Computed values

TiNbGe2As2 (space group P4mm)
functional: r2SCAN+SOC
unit-cell volume: 100.7 Å³
number of formula units Z: 1

Ti3HfBa4O12 (space group #107)
functional: HSE06
unit-cell volume: 528.0 Å³
number of atoms in the cell: 40